Calculated properties

Fr2MnI6 (No. 225)
functional: PBEsol+U
magnetic moment: 3.19 μB per formula unit

CsSi (C2/c)
functional: r2SCAN+rVV10
magnetic moment: 0.00 μB per formula unit

Pt3Pb2Se2 (R-3m)
functional: r2SCAN+rVV10
magnetic moment: 0.00 μB per formula unit

thulium oxide selenide (Tm2O2Se) (No. 139)
functional: r²SCAN
remark: 4f moments left out
magnetic moment: 0.00 μB per formula unit

Ho4GaSe3 (No. 221)
functional: r2SCAN+rVV10
remark: 4f moments left out
magnetic moment: 0.00 μB per formula unit

La4IrBr5 (No. 12)
functional: r2SCAN+rVV10
remark: the magnetic order is undecided
magnetic moment: 1.34 μB per formula unit

Rb3Ti3Te11 (P21/c)
functional: r2SCAN+rVV10
magnetic moment: 0.00 μB per formula unit

YMnCo (No. 74)
functional: PBE
magnetic moment: 2.62 μB per formula unit